crystal & space group & system & theory & remark & result \\
\hline
Co$_3$InB & Pm$\bar{3}$m, no. 221 & - & r2SCAN & - & absorptive part of the interband relative permittivity at 0.5 eV 25; absorptive part of the interband relative permittivity at 0.75 eV 29; absorptive part of the interband relative permittivity at 1 eV 42; absorptive part of the interband relative permittivity at 1.25 eV 44; absorptive part of the interband relative permittivity at 1.5 eV 35; absorptive part of the interband relative permittivity at 2 eV 16 \\
CuAuGa & Ama2, no. 40 & - & r2SCAN & - & C11 131 GPa; C12 105 GPa; C13 133 GPa; C22 151 GPa; C23 121 GPa; C33 184 GPa \\
Ga$_3$AlSb$_3$As & Pm, no. 6 & - & HSE06 & - & calculated E$_g$ 0.29 eV \\
Ca2AlTiO5 & Cc & - & HSE06 & - & calculated E$_g$ 1.94 eV \\
CaIrGe$_3$ & Pm$\bar{3}$n, no. 223 & - & r2SCAN & - & theoretical density 8.15 g/cm3; energy above the convex hull of competing phases 0 meV per atom; cohesion energy 4.70 eV per atom; electronic density of states at the Fermi level N(E$_F$) 0.30 per eV per atom \\
NaIrS$_2$ & P6$_3$/mmc, no. 194 & - & HSE06 & - & calculated E$_g$ 1.99 eV \\
In$_2$TeSe$_2$ & I4$_1$md, no. 109 & absolute temperature 300 K & r2SCAN+rVV10 & - & grain-interior phonon thermal conductivity parallel to a at 100 nm grain size 0.85 W/m·K; κ$_L$ along b in a single 100 nm grain 0.85 W/m·K; intragranular κ$_{lat}$ along the c axis (grain size 100 nm) 0.69 W/m·K \\
FeCoSb$_4$ & P2/m, no. 10 & - & r2SCAN & metallic, and in good metals electrons carry most of the heat & ratio of bulk modulus to shear modulus 1.28; v$_l$ 4.74 km/s; S-wave velocity V$_S$ 2.93 km/s; v$_m$ 3.23 km/s; Debye temperature θ$_D$ 352 K; amorphous limit of the lattice thermal conductivity 0.79 W/m·K \\